DFT results

PBEsol+DMFT run on MgAg2TiSe4 [I-4], neutral Ti-on-Mg antisite, 32-atom cell finished: largest lasting moment of a d shell in the paramagnet = 1.946 μB, largest instantaneous moment of a d shell = 2.209 μB
PBEsol+DMFT run on orthorhombic Al2TiN3 [Cmmm] finished: largest lasting moment of a d shell in the paramagnet = 0.131 μB, largest instantaneous moment of a d shell = 1.430 μB, mass enhancement of the quasiparticles = 1.250
PBEsol+DMFT run on cubic ZrV3C4 [Pm-3m] finished: largest lasting moment of a d shell in the paramagnet = 0.146 μB, largest instantaneous moment of a d shell = 1.738 μB, mass enhancement of the quasiparticles = 1.187
PBEsol+DMFT run on tetragonal VCoGe2 [P4/nmm] finished: largest lasting moment of a d shell in the paramagnet = 0.435 μB, largest instantaneous moment of a d shell = 1.945 μB, mass enhancement of the quasiparticles = 1.435
PBEsol+DMFT run on trigonal MgNdCo2P2 [P-3m1] finished: largest lasting moment of a d shell in the paramagnet = 0.182 μB, largest instantaneous moment of a d shell = 1.346 μB, mass enhancement of the quasiparticles = 1.291
PBEsol+DMFT run on tetragonal Hf4Pd [I4/mmm] finished: largest lasting moment of a d shell in the paramagnet = 0.020 μB, largest instantaneous moment of a d shell = 0.795 μB, mass enhancement of the quasiparticles = 1.003
PBEsol+DMFT run on Pd3Ni, (0001) film, about 9 Å thick, with Pt for the outermost Pd finished: largest lasting moment of a d shell in the paramagnet = 0.844 μB, largest instantaneous moment of a d shell = 1.095 μB
PBEsol+DMFT run on tetragonal CoNi5 [P4/mmm] finished: largest lasting moment of a d shell in the paramagnet = 1.175 μB, largest instantaneous moment of a d shell = 1.732 μB, mass enhancement of the quasiparticles = 2.412